Computed values

Task: estimate the r2SCAN+rVV10 result for BiPdBaSb (Cmcm).
Answer: imaginary part of the interband dielectric function at 0.5 eV 62, imaginary part of the interband dielectric function at 0.75 eV 34, imaginary part of the interband dielectric function at 1 eV 22, imaginary part of the interband dielectric function at 1.25 eV 16, imaginary part of the interband dielectric function at 1.5 eV 14 and imaginary part of the interband dielectric function at 2 eV 11

Task: estimate the r2SCAN+rVV10 result for monolayer ZrS2 on Cr(110) (remark: the sheet didn't stay whole).
Answer: Wad (unrelaxed) 3.02 J/m2, interlayer distance 1.81 Å, work function Φ of the contact 4.92 eV and vacuum level with the sheet relative to that without it 0.161 eV